DFT results

Crystal & Space group & Method & Result \\
\hline
L12 ZrRh3 & Pm-3m, cubic & BEEF-vdW & cell volume 62.80 Å³; number of formula units Z 1; volume per atom 15.70 Å³ \\
Ca1 Mg1 O2 & R-3m, rhombohedral & DFT-r2SCAN & unit cell volume (hexagonal axes, Z = 3) 137.8 Å³ \\
Ba3 O8 Rh2 Sr1 & P-3m1, trigonal & DFT-PBEsol & volume of the unit cell 233.8 Å³; number of atoms in the cell 14 \\
Au2 Cd2 In1 Sn1 & P-4m2, tetragonal & DFT-r2SCAN & cell volume 139.9 Å³; number of atoms in the cell 6 \\